1. NbFe$_6$Ge$_4$Si$_2$ (P6/mmm, hexagonal): PET-OMat-S (machine-learned potential) compression modulus 144 GPa
2. SrSe$_2$ (I4/mcm, tetragonal): HSE06 with spin–orbit coupling intrinsic Seebeck coefficient at 900 K with DOS scattering 631 uV/K